Task: estimate the r²SCAN result for the Ca-Ag-In compound CaAg$_{4}$In [F$\bar{4}$3m, no. 216].
Answer: intraband plasma frequency 5.40 eV, RMS Fermi velocity 7.12 ×10⁵ m/s and interconnect figure of merit ρλ 13.1 ×10⁻¹⁶ Ω m²

Task: estimate the r²SCAN+rVV10 result for the silver cadmium tin sulfide Ag$_{2}$CdSnS$_{4}$ [Pm, no. 6].
Answer: real part of the dielectric constant at a wavelength of 633 nm 7.3 and Im(ε) at 633 nm 2.0

Q: What does r²SCAN+rVV10 with HSE06 band edges give for the cubic Pt(111)/hexagonal MgTe(11$\bar{2}$0) contact (remark: this method failed a lab check: a barrier's change between two metals on one substrate)?
A: The E$_{c}$ − E$_{F}$ at the interface is 1.35 eV and the E$_{F}$ − E$_{v}$ at the interface is 1.77 eV.

Task: estimate the HSE result for InAl3BAs5 [R3m] (+1.5% shear strain between [11-20] and [1-100]).
Answer: theoretical band-gap energy 0.21 eV

Task: estimate the r²SCAN+U result for the cesium rubidium plutonium bromide Cs$_{2}$RbPuBr$_{6}$ [P2$_{1}$/c, no. 14].
Answer: nearest-neighbour Pu–Br distance 2.87 Å, nearest-neighbour Rb–Br distance 3.34 Å and nearest-neighbour Cs–Br distance 3.65 Å

Q: What does PET-OMat-S (machine-learned potential) give for Cd2HgBeS4 [R3m]?
A: The frequency of the lowest Γ-point optical mode (negative values denote imaginary frequencies) is 27.20 cm^-1.

Q: What does r²SCAN + spin-orbit coupling give for negative charge carriers (e⁻) in UO$_{2}$F$_{2}$ [R$\bar{3}$m, no. 166] (remark: The electrons are so heavy that they may hop rather than move in bands, which the calculation assumes)?
A: The S at carrier concentration 1e+18 cm⁻³ and T = 900 K is -882 μV/K, the S at carrier concentration 1e+19 cm⁻³ and T = 900 K is -684 μV/K, the S at carrier concentration 1e+20 cm⁻³ and T = 900 K is -485 μV/K and the S at carrier concentration 1e+21 cm⁻³ and T = 900 K is -285 μV/K.

Q: What does r²SCAN+rVV10 give for rhombohedral Bi$_{2}$Te$_{3}$(0001) with a cubic Pt(111) overlayer?
A: The shortest interfacial contact distance is 2.52 Å.

Task: estimate the r²SCAN result for LiSeAsS [Cm, no. 8] (+0.5% equibiaxial strain in (100)) (remark: doubtful).
Answer: directionally averaged hole effective mass (harmonic mean) 0.339 m_0

Task: estimate the r²SCAN with HSE06's shift result for Ga–Ge–Te–Se glass (11 at.% Ga, 19 at.% Ge, 58 at.% Te and 12 at.% Se) (remark: a learned potential made the glass; this method failed a lab check: Tauc gap, between like materials).
Answer: theoretical E$_{Tauc}$ 0.759 eV

Task: estimate the r²SCAN result for the Sr-Ca-Mg compound Sr$_{2}$Ca$_{2}$Mg$_{3}$ [Cmmm, no. 65].
Answer: real part of the dielectric constant at a wavelength of 633 nm -5.6 and Im(ε) at 633 nm 8.4

Task: estimate the r²SCAN result for Ti2Ir3In [P4/mmm].
Answer: nearest-neighbour Ti–Ir distance 2.63 Å and nearest-neighbour Ir–In distance 2.90 Å

Q: What does r²SCAN give for the (100) surface of sulvanite-type Cu$_{3}$TaS$_{4}$ (remark: may be polar)?
A: The E$_{surf}$ is 0.71 J/m².

Task: estimate the r²SCAN result for Ca8AgSn2 [C2/m].
Answer: Fermi-level DOS projected onto Ca 3d orbitals (per eV per Ca atom) 0.43, Fermi-level DOS projected onto Ag 4d orbitals (per eV per Ag atom) 0.056, Fermi-level DOS projected onto Sn 5s orbitals (per eV per Sn atom) 0.010 and Fermi-level DOS projected onto Sn 5p orbitals (per eV per Sn atom) 0.13

Q: What does r²SCAN, of the electrons alone, at long wavelengths give for the calcium gallium oxide CaGa$_{4}$O$_{7}$ [C2/c, no. 15]?
A: The linear birefringence is 0.043 and the refraction index is 1.775.

Q: What does r²SCAN give for the La-Cu-Zn-Ga compound La$_{2}$Cu$_{4}$ZnGa$_{3}$ [P$\bar{4}$m2, no. 115]?
A: The formation energy per atom is -0.42 eV/atom.

Q: What does r²SCAN shifted to the HSE06 gap give for CaP$_{3}$O$_{9}$ [C222$_{1}$, no. 20]?
A: The theoretical absorption onset energy minus bandgap is 0.01 eV, the threshold energy for direct absorption of 10 per micrometer is 0.99 eV and the ideal solar cell efficiency η (thickness L = 0.5 μm, direct absorption) is 28.8 %.

Q: What does r²SCAN give for the V-Cu-Au compound VCuAu$_{2}$ [P4/mmm, no. 123]?
A: The unscreened Drude plasma frequency ħω_p is 4.97 eV, the lowest unscreened intraband plasma energy over electric-field directions is 4.29 eV, the plasmonic quality factor −ε$_{1}$/ε$_{2}$ at 633 nm is 0.40, the solar absorptance α$_{s}$ (opaque) is 36 %, the visible transmittance T$_{vis}$ at a film thickness of 10 nm is 19 % and the width of the hyperbolic region is 0.00 eV.

Task: estimate the r²SCAN+rVV10 result for Sn$_{2}$S$_{3}$Se [P3m1, no. 156] (+3% equibiaxial strain in (0001)).
Answer: electron effective mass m* 0.39 m_0

Task: estimate the r²SCAN result for the lithium mercury hafnium fluoride Li$_{2}$HgHfF$_{8}$ [I$\bar{4}$, no. 82].
Answer: valence-band separation E$_{v1}$ − E$_{v2}$ 0.11 eV

Q: What does r²SCAN give for the Y-Mg-Zn compound Y$_{4}$Mg$_{3}$Zn [P4/mmm, no. 123]?
A: The resistivity × MFP, worst axis is 20.6 ×10⁻¹⁶ Ω m² and the transport spin polarization is 16 %.

Task: estimate the r²SCAN + spin-orbit coupling result for the barium manganese ruthenium oxide Ba$_{4}$MnRuO$_{8}$ [Cmmm, no. 65].
Answer: m$_{L}$(Mn) with spins along the a direction -0.014 μ_B and μ$_{orb}$ of Mn (spins ∥ c) -0.014 μ_B

Task: estimate the SCAN+rVV10 result for In$_{2}$Ga$_{2}$Se$_{3}$Te [R3m, no. 160].
Answer: volume 28.5 Å³ per atom

Q: What does HSE give for SrCuSbS$_{3}$ [P2$_{1}$/m, no. 11]?
A: The high-frequency dielectric constant ε$_{∞}$ is 7.80, the refraction index is 2.79, the linear birefringence is 0.510, the normal-incidence reflectance below the band gap is 0.223 and the clamped-ion polarisability is 22.8 Å³ per formula unit.